Simulation summary

LiAl in Fd-3m, on the lattice of LiZn
functional: PBEsol
e-ph coupling constant: 0.241
electronic mean free path at T = 300 K: 14.48 nm

bcc K, -2.4% isotropic strain within the (110) plane
functional: r2SCAN
e-ph coupling constant: 0.093
electronic mean free path at T = 300 K: 74.67 nm
expt.: unstrained K (Im-3m): electron–phonon coupling constant 0.13 (empirical, from tunnelling, Tc and specific heat)